A 2D form of monoclinic Co1 Pt1 Se4 in C2/m (2L) was studied in r2SCAN+rVV10, where its cleavage energy equals 0.7 J/m².
A 2D form of trigonal Al2 Se3 in P3m1 (3L) was studied in r2SCAN+rVV10, where its cleavage energy equals 0.5 J/m².
A 2D form of rhombohedral C2 F6 O6 S2 Zn1 in R$\bar{3}$ (2L) was studied in MACE-MPA-0+D3(BJ) (machine-learned potential), where its cleavage energy equals 0.1 J/m².
A sheet of VSiTe in P4/nmm (2 layers) was studied in r2SCAN+D3(BJ), where its cleavage energy equals 0.6 J/m².
A 2D form of orthorhombic CuGeO$_3$ in Pmma (1-layer slab) was studied in rVV10 (remark: not the ground state; doubtful), where its cleavage energy equals 0.8 J/m².
Within r2SCAN+D3(BJ), a 2D form of tetragonal I1 N1 Th1 in P4/nmm (2L) is found to have a cleavage energy of 0.3 J/m².
A 2D form of monoclinic Cl2 Se2 Th1 in C2/m (2L) was studied in r2SCAN+D3(BJ), where its cleavage energy equals 0.2 J/m².
A 2D form of monoclinic As1 O3 Sb1 in P2$_1$/c (2L) was studied in MACE-MPA-0+D3(BJ) (machine-learned potential), where its cleavage energy equals 0.5 J/m².
Within HSE06+D3, a 2D form of monoclinic Cu1 F3 in C2/m (2L) is found to have a cleavage energy of 0.2 J/m².
Within PET-MAD-S 1.6+D3(BJ) (machine-learned potential), a 2D form of tetragonal Te1 Zr1 in P4/nmm (2L) is found to have a cleavage energy of 0.5 J/m².
A sheet of RhTeBr in P21/m (4 layers) was studied in r2SCAN+D3(BJ), where its cleavage energy equals 0.4 J/m².